{"formula": "Ni3Pt", "sg": "I4/mmm, #139", "xc": "DFT (r2SCAN)", "energy above hull (E_hull) [meV per atom]": 0.0, "cohesive energy E_c [eV atom⁻¹]": 5.00, "electronic DOS g(E_F) [per eV per atom]": 1.24, "band-structure Sommerfeld coefficient γ_band [mJ/(mol K²)]": 11.64, "theoretical density [g/cm^3]": 12.98, "DFT+SOC formation energy [eV atom⁻¹]": -0.089}
{"formula": "La2Pd4InSn", "sg": "P-3m1, #164", "xc": "DFT (r2SCAN)", "energy above hull (E_hull) [meV per atom]": 16, "cohesive energy E_c [eV atom⁻¹]": 4.60, "electronic DOS g(E_F) [per eV per atom]": 0.52, "band-structure Sommerfeld coefficient γ_band [mJ/(mol K²)]": 9.84, "theoretical density [g/cm^3]": 8.80, "DFT+SOC formation energy [eV atom⁻¹]": -0.861}
{"formula": "Mn12O5F19", "sg": "P1, #1", "xc": "r²SCAN+U", "energy above hull (E_hull) [meV per atom]": 57, "electronic DOS g(E_F) [per eV per atom]": 0.22, "band-structure Sommerfeld coefficient γ_band [mJ/(mol K²)]": 18.7, "theoretical density [g/cm^3]": 4.20}
{"formula": "Ce8CN3Cl4", "sg": "R-3m, #166", "xc": "DFT (r2SCAN)", "energy above hull (E_hull) [meV per atom]": 0.0, "cohesive energy E_c [eV atom⁻¹]": 5.36, "electronic DOS g(E_F) [per eV per atom]": 0.72, "band-structure Sommerfeld coefficient γ_band [mJ/(mol K²)]": 27.2, "theoretical density [g/cm^3]": 6.54}